First-principles data

Calculations on RbLiBa2Th4CO3F12 in Cmmm with r²SCAN+rVV10 yield a cell volume of 1457 Å³ and a number of atoms in the cell of 96.
With r2SCAN, we obtain for Zn2Au8ScHf in #2 a cell volume of 209.4 Å³ and a number of atoms in the cell of 12.